Calculated properties

- cubic perovskite cesium lead trichloride, using the r2SCAN-rVV10 relaxed structure: HISS calculated direct band gap 2.91 eV
- monoclinic ordered VBr0.5Cl1.5 (No. 12): r²SCAN+U+rVV10 principal component of the electric field gradient at the bromine site -0.52 ×10²¹ V/m², Br quadrupolar asymmetry parameter ηQ 0.25, magnitude of e²qQ/h at the Br site 3.92 MHz, highest nuclear quadrupole resonance frequency of bromine 1.98 MHz
- TiW(PO4)3 (R3c): r²SCAN+U me* (DOS) 12 m_0, conduction band effective density of states Nc at room temperature 1.1e+21 per cm³, ΔE to next CB (same spin) 0.00 eV, density of states effective mass of holes 16 m_0, effective valence band density of states (300 K) 1.6e+21 per cm³, VB1–VB2 splitting in the spin channel of the VBM 1.53 eV
- rhombohedral barium nickel tin oxide Ba9Ni4Sn5O27 (No. 166): r2SCAN formation energy from the elements -2.2 eV per atom